Task: estimate the MACE-MPA-0 (machine-learned potential) result for monoclinic Ge5Se5SnTe (#10) (at p = 3 GPa).
Answer: volume 23 Å³/atom

Task: estimate the r²SCAN+rVV10 shifted to the HSE06 gap result for rhombohedral rubidium neptunium vanadium sulfide Rb3Np3VS8 (#166).
Answer: theoretical onset above band gap 0.06 eV, onset of direct absorption at 10 per μm 1.29 eV and efficiency of an ideal solar cell 0.5 μm thick by direct absorption 31.0 %

Task: estimate the r²SCAN + spin-orbit coupling result for chalcopyrite GaAs0.5P0.5.
Answer: undoped conductivity over relaxation time (a, 900 K) 0.00069 ×10¹⁸ per Ω m s and undoped conductivity over relaxation time (c, 900 K) 0.00066 ×10¹⁸ per Ω m s

In the lab, SiP2 (phase not stated) shows a bulk modulus of 128.4 GPa (298 K).
Task: estimate the r²SCAN result for orthorhombic silicon diphosphide (#58).
Answer: bulk modulus 117 GPa

Q: What does r²SCAN give for tetragonal Y2AgZn3Al4 intermetallic (#115)?
A: The field gradient Vzz (Y) is 3.80 ×10²¹ V/m², the field gradient's asymmetry (Y) is 0.16, the field gradient Vzz (Ag) is -4.23 ×10²¹ V/m² and the field gradient's asymmetry (Ag) is 0.00.

Task: estimate the r²SCAN+rVV10 result for cubic Pd(111) grown on monoclinic SrBi2O4(100).
Answer: shortest distance across 2.29 Å and interface dipole 1.73 eV

Q: What does r²SCANh give for tetragonal copper cadmium titanium telluride Cu2CdTiTe4 (#111)?
A: The magnetic moment is 0.0 μB/atom.

Task: estimate the PBEsol result for monoclinic manganese niobate (#12).
Answer: lowest optical phonon at the zone centre (negative if imaginary) -81.20 cm⁻¹

Task: estimate the r²SCAN+D3(BJ) result for rhombohedral As2S2Se (#166) (same cell size and shape as Sb2S2Se).
Answer: lowest optical phonon at the zone centre (negative if imaginary) -153.7 cm⁻¹

Q: What does r²SCAN give for triclinic neodymium copper tungsten oxide NdCuW2O8 (#2)?
A: The bulk over shear modulus is 2.15, the longitudinal sound speed is 4.53 km/s, the transverse sound speed is 2.43 km/s, the mean sound speed is 2.71 km/s, the Debye temperature is 338 K and the minimum lattice thermal conductivity is 0.92 W/(m K).

Q: What does r²SCAN give for orthorhombic SmZn3 intermetallic (#62)?
A: The resistivity times mean free path along worst axis is 21.4 ×10⁻¹⁶ Ω m².

Task: estimate the r²SCAN+rVV10 result for orthorhombic CuScSeSrTe2 (#63) (for T = 300 K).
Answer: frequency below which heat is carried in 100 nm grains (50%) 52 cm-1 and frequency below which heat is carried in 100 nm grains (90%) 141 cm-1

Task: estimate the r²SCAN result for PbFeIO6 (P312).
Answer: mean spins with what they induce (Fe) 5 μB

Q: What does r²SCAN give for trigonal BaO8S2Sr (#164)?
A: The theoretical band gap is 5.6 eV.

Task: estimate the r²SCAN result for CaYGa4 (I-4m2).
Answer: field gradient Vzz (Ca) -0.17 ×10²¹ V/m², field gradient's asymmetry (Ca) 0.00, quadrupole coupling size (Ca) 0.172 MHz, highest NQR line (Ca) 0.037 MHz, field gradient Vzz (Y) -0.35 ×10²¹ V/m² and field gradient's asymmetry (Y) 0.00

Q: What does r²SCAN+U give for Mn2In2O7 (Fd-3m)?
A: The shear modulus is 110 GPa and the Young's modulus is 282 GPa.